First-principles data

InMo3Se3 in P63/m, No. 176 by r²SCAN → mean In on-site force constant 9 N/m, mean Mo on-site force constant 302 N/m, mean Se on-site force constant 105 N/m
F-43m ZnSe(110) on Pnma MoO3(100) by r2SCAN+rVV10 → work of separation 0.30 J/m2, shortest distance across the interface 2.14 Å, interfacial dipole shift -0.79 eV
ZnInCrS4 in Imma, No. 74 by r²SCAN → phonon cutoff frequency 376 1/cm, highest longitudinal-optic mode frequency at the Brillouin zone centre 376 1/cm, mean phonon frequency 220 1/cm, Θ_D from the first moment of the phonon DOS 422 K, largest phonon band gap 0 1/cm, zero-point energy (ZPE) 40.9 meV per atom
MgZrN2 in I41/amd, No. 141, nickel-for-zirconium substitution (Ni(Zr)) by r2SCAN with HSE06 band edges (remark: further charges may be stable) → acceptor level (0/-1) above E_v 0.82 eV, acceptor level (0/-1) below E_c 0.78 eV, double acceptor level (-1/-2) above E_v 0.93 eV, double acceptor level (-1/-2) below E_c 0.66 eV
Cd3Zn3SeTe5 in P3m1, No. 156 by r2SCAN+rVV10 → computed electronic band gap 0.72 eV
(S8)3(AsBr3) in R3m, No. 160 by r2SCAN+rVV10 → energy above the convex hull 1 meV per atom, energy of cohesion 2.97 eV/atom, density ρ 2.44 g/cm^3
MgMoTeO6 (magnesium tellurite molybdate) in P21212, No. 18, p-type conduction by HSE06 + spin-orbit coupling → peak relaxation-time-normalized power factor at 300 K 20 ×10¹⁰ W/(m K² s), peak relaxation-time-normalized power factor at 600 K 28 ×10¹⁰ W/(m K² s), peak relaxation-time-normalized power factor at 900 K 29 ×10¹⁰ W/(m K² s)
Ru2RhNiAl4 in Pmm2, No. 25, uniaxial strain ε = -3% along [100] by r2SCAN+SOC → cell volume per atom 12.7 Å³/atom
Sc2VMoO6 in R3, at 600 K by r2SCAN+U → lattice thermal conductivity 6.4 W/(m·K), lattice thermal conductivity κ_l in the absence of isotopic disorder 6.4 W/(m·K), polycrystalline lattice thermal conductivity (100 nm grain size) 4.7 W/(m·K), lattice heat diffusivity 1.9 mm²/s, heat capacity at constant volume (C_v) 3.38 MJ/(m³ K), heat-capacity-weighted anharmonic linewidth-to-frequency ratio in percent 2.9
BaMnSiSe4 in P21/m by r2SCAN+rVV10 → energy above the convex hull 69 meV per atom, energy of cohesion 4.21 eV/atom, density ρ 4.82 g/cm^3
Mg30TiVO32 in P4/mmm, No. 123 by r2SCAN+U → DOS effective mass m_d* of the conduction band 0.34 mₑ, electron effective density of states (Nc) at 300 K 4.9e+18 cm^-3, spacing of the two lowest conduction bands in the spin channel of the CBM 0.26 eV, spin splitting between the conduction band edges 0.01 eV, hole effective mass 28 mₑ, hole DOS mass m_dh 8.6 mₑ
Na14Mg2Te9 in P-3, I on Te's site, site 1a at 0 0 0, in the growth that favours it most by r2SCAN+rVV10 with HSE06 band edges → defect formation energy ΔH_D,q (q = +1, E_F = E_V) -1.56 eV, defect formation energy ΔH_D,q (q = 0, E_F = E_V) 1.39 eV
K3NpO2F5 in I41/a by r2SCAN+U → energy above the convex hull 0.0 meV per atom, density ρ 4.29 g/cm^3
Na2CrSiO4(CO3) in P21/m by r2SCAN+U shifted to the HSE06 gap → static refractive index n(0) 1.81, high-frequency relative permittivity 3.27, index of refraction at 589 nm 1.95, optical birefringence (λ → ∞) 0.178, Δn at 589 nm 0.349, direct absorption onset at α = 1 μm⁻¹ 2.52 eV
PrCrTeO6 in P-31c, No. 163 by r2SCAN+U → phonon cutoff frequency 736 1/cm, mean phonon frequency 386 1/cm, Θ_D from the first moment of the phonon DOS 741 K, largest phonon band gap 69 1/cm, zero-point energy (ZPE) 71.9 meV per atom, specific heat c_v at 298 K 0.395 J/g·K
MoSi2-type FeAl2 by r²SCAN → luminous transmittance in daylight (10 nm film) 16 %, plasmonic FOM (−Re ε/Im ε) at 633 nm 0.00, reflectance R at λ = 633 nm 52 %, polarization contrast in reflectance at 633 nm 3 points, red-green coordinate a* minus yellow-blue coordinate b* 2.7
YInO3 in R-3c, electrons by HSE06 + spin-orbit coupling → peak relaxation-time-normalized power factor at 300 K 2.7 ×10¹⁰ W/(m K² s), peak relaxation-time-normalized power factor at 600 K 7.6 ×10¹⁰ W/(m K² s), peak relaxation-time-normalized power factor at 900 K 14 ×10¹⁰ W/(m K² s)
Ba5Sr2, (11-20)-oriented film, thickness ≈ 10 Å, indexed as {110} in the underlying cubic cell, K substituted for the outermost Ba by HSE06 → computed electronic band gap 0.00 eV
Cu11P3 in Amm2, No. 38 by r²SCAN → Cu 3d electron count per atom (filled states) 9.7, centre of gravity of the occupied Cu 3d states with respect to the Fermi energy -3.46 eV, P 3p electron count per atom (filled states) 4.2, centre of gravity of the occupied P 3p states with respect to the Fermi energy -5.05 eV
Ge4Se9 in Pca21, No. 29, arsenic-for-selenium substitution (As(Se)), 4a (0.15, 0.3, 0.09), allowed μ_i giving the lowest defect ΔH_f by r2SCAN+rVV10 with HSE06 band edges → defect formation energy ΔH_D,q (q = +1, E_F = E_V) 0.88 eV, defect formation energy ΔH_D,q (q = 0, E_F = E_V) 1.53 eV, defect formation energy ΔH_D,q (q = -1, E_F = E_V) 2.89 eV
Y2MgRh4P3 in P-4m2, No. 115 by r²SCAN → 400–700 nm absorption cross section per volume of a sphere in water in the small-particle limit 16 μm²/μm³, 700–1350 nm absorption cross section per volume of a sphere in water in the small-particle limit 6.3 μm²/μm³
Cs3HgBr5 in Pnma, No. 62 by r2SCAN+rVV10 → valence-band separation E_v1 − E_v2 0.00 eV
Ce2O3 in P-3m1 by r²SCAN (remark: in its own antiferromagnetic order) → total magnetic moment per atom 0.00 μ_B/atom
Ag5Ga4 in I4/mmm, No. 139 by r²SCAN → spectral width of the hyperbolic regime 0.00 eV, absorptive part ε_2 of the interband dielectric function averaged from 800 to 2500 nm 65
ScZr3 in P63/mmc by r2SCAN, from the optical spectrum → Drude plasma frequency 3.17 eV
ordered InAs0.6P0.4 in Imm2, No. 44 by r2SCAN+rVV10 → shear modulus 31 GPa, modulus of elasticity in tension 79 GPa
LiNbFe2P2 in Pmma, double counting: fixed, bands: r2scan, kelvin: 600 by r2SCAN+DMFT at 600 K with a fixed double counting, paramagnetic → DMFT bandgap E_g in the PM phase 0.0 eV, DMFT long-time local moment along one axis in the paramagnetic state, maximum over sites 0.70 μB, maximum instantaneous local moment along a single axis (DMFT) 1.84 μB
MgIn4Ga in Pmmm, No. 47 by r²SCAN → computed electronic band gap 0.00 eV
DyPS4 in I41/acd, Dy vacancy, site 8a at 0 0.25 0.38, in the growth that favours it most by r2SCAN with HSE06 band edges (remark: further charges may be stable) → energy of defect formation with the Fermi level at the gap centre 1.45 eV
AgAl5 in P4/mmm, No. 123 by r²SCAN → 400–700 nm absorption cross section per volume of a sphere in water in the small-particle limit 3.9 μm²/μm³, 700–1350 nm absorption cross section per volume of a sphere in water in the small-particle limit 1.4 μm²/μm³
TaPd9Sn2 in P4/mmm, No. 123 by r²SCAN → distance between nearest palladium atoms 2.74 Å, nearest-neighbour bond length d(Ta–Pd) 2.74 Å, nearest-neighbour bond length d(Pd–Sn) 2.80 Å
CoV2O6 in C2/c by r2SCAN+U → shear modulus 31.6 GPa, modulus of elasticity in tension 81.8 GPa, Poisson's ratio (μ) 0.30, density ρ 3.56 g/cm^3, modulus of hydrostatic compression 66.0 GPa, universal elastic anisotropy index 0.45